First-principles data

r2SCAN+rVV10 gives C₀.₇₆H₀.₁₄B₀.₁ glass (1.926 g/cm3) (remark: a learned potential made the glass) a Young's modulus of 181.398 GPa, a CN_avg of 3.147, an average bond length of 1.465 Å, an E_form of 0.359 eV per atom and a hydrostatic pressure of 0.537 GPa.
DFT-r2SCAN gives Cu₁₉Ce₅P₁₂ (space group P31m) an occupied P 3p band centre relative to EF of -4.12 eV.
DFT-PBEsol predicts that NaBH₄ (sodium tetrahydroborate) (space group Cmcm) has a volume per atom of 9.6 Å³ per atom.
DFT-r2SCAN gives AgPd₃Hf₂ (space group P4mm) a lowest zone-centre optic mode frequency (negative when imaginary) of 77.12 cm^-1.
DFT-r2SCAN predicts that Si₄GeSn₃ (space group Cmm2) (+1.5% biaxial strain in the (001) plane) has a theoretical electronic band gap of 0.00 eV.
r2SCAN+U predicts that Cu₆Sr₄F₁₉ (space group I23) has a theoretical electronic band gap of 0.00 eV.
r2SCAN+rVV10 predicts that AlFeSb (space group I4/mmm) has a maximum on-site magnetic moment of 2.16 μ_B, a volume magnetization μ0M of 0.00 T, an absolute spin polarisation at the Fermi level of 0.00 % and an energy of the lowest non-ferromagnetic order relative to the ferromagnetic state of -131 meV per magnetic atom.
r2SCAN+D3 predicts that Ge₃₅Te₆₅ glass (remark: a learned potential made the glass) has an E_form of 0.0525 eV per atom.
r2SCAN+SOC predicts that Al substituting for Ge (site 5 of 5) in Ge5Si3C6 (space group Cm) (1 in 20) has an average DOS within approximately ±0.4 eV of the Fermi level of 0.037 states/eV per atom.
r2SCAN + spin-orbit coupling gives Bi₂VZr₃Hf₃ (space group P6̄2m) a μ_orb of V (spins ∥ [210]) of -0.037 μ_B and a m_orb(V) for M ∥ c of -0.035 μ_B.
PET-OMat-S+D3(BJ) (machine-learned potential) gives ScSF (space group Pnma) a mean κ_lat (T = 300 K) of 5.448 W/m·K and a mean phonon thermal conductivity κph at 300 K, excluding phonon-isotope scattering of 5.455 W/m·K.
DFT-r2SCAN predicts that In₄CoMg (space group Pmma) has a magnesium electric field gradient (Vzz) of -1.46 ×10²¹ V/m², a quadrupole asymmetry parameter for magnesium of 0.57, an absolute value of eQV_zz/h at the magnesium nucleus of 7.04 MHz, a position of the highest-frequency peak in the magnesium NQR spectrum of 2.00 MHz, a cobalt electric field gradient (Vzz) of -0.58 ×10²¹ V/m² and a quadrupole asymmetry parameter for cobalt of 0.45.
DFT-HSE06 gives NbMnLaCaO₆ (space group Pc) a theoretical electronic band gap of 3.28 eV.
DFT-r2SCAN gives RbReF6 (space group R-3m) a magnitude of the Re spin magnetic moment with spin-orbit coupling of 0.88 μ_B and a net spin magnetic moment including spin–orbit interaction of 1.93 μB per formula unit.
r2SCAN+rVV10 with HSE06 band edges gives I41/amd YPO4(100) on Imma Ca3GeO(110) a VBM of YPO₄ relative to Ca₃GeO of -5.08 eV and a CBM of YPO₄ relative to Ca₃GeO of 2.18 eV.
DFT-r2SCAN gives Nb2V3Cr (space group R-3m) a reflectivity at 450 nm of 62 %, a reflectivity at 550 nm of 64 %, a reflectivity at 633 nm of 63 % and a reflectivity at 650 nm of 64 %.
DFT-PBEsol gives the (001) surface plane of Sn₃AsTe₂ (space group C2/m) (13.1 Å film) an average DOS within approximately ±0.2 eV of the Fermi level of 0.450 states/eV per atom.
HSE06+BSE gives AlBN2 (space group Cm) (at 1.5 GPa) a lowest direct exciton binding energy of 0.401 eV, a lowest bright exciton energy of 4.424 eV and an index of refraction at 589 nm (excitons included) of 2.326.
DFT-r2SCAN gives Ti₃Hf₂MgN₆ (space group C2/m) a 5d-projected local density of states at the Fermi level per eV per hafnium atom of 0.22, a 3d-projected local density of states at the Fermi level per eV per titanium atom of 0.76 and a 2p-projected local density of states at the Fermi level per eV per nitrogen atom of 0.071.
AMSET (on r2SCAN's bands) predicts that BeCd₄Te₅ (space group I4̄) (light: 638, lifetime: 1, gap: G0W0, bands: semilocal) has a μn in the cell of 452.3 cm²/Vs and a hole mobility (μh) of the cell's absorber of 54.4 cm²/Vs.
DFT-HSE06 predicts that Y₆TeSe₂S₃ (space group C2/m) has a theoretical band gap including spin-orbit coupling of 0.00 eV.
DFT-r2SCAN gives Sn₃PdSr₂ (space group P3m1) (no spin) a formation energy per atom of -0.66 eV per atom.
DFT-r2SCAN gives YIrAl (space group Pbcm) an ε2^inter(3 eV) of 13 and an ε2^inter(5 eV) of 8.5.
DFT-r2SCAN predicts that Au₃BiO₆ (space group C2/m) has an E above hull of 0.0 meV per atom, an atomisation energy per atom of 3.42 eV per atom, a calculated density of 10.2 g cm⁻³ and a DFT+SOC formation energy of -0.439 eV per atom.